Simulation summary

Compound, System, Method, Remark, Migration barrier along [0 0 1] [eV]
Ga2O3, "Si hopping between interstitial positions, β-phase, net charge +4", RPA+ on r2SCAN's orbitals, "In r2SCAN a form with the displaced host atom further from the guest, or the host further rearranged, lies up to 0.2 eV below the lowest compact form; this method missed its lab check", 1.28